First-principles data

CeMgNi2As2 (space group P-3m1) / r2SCAN / DOS at EF 0.65 per eV per atom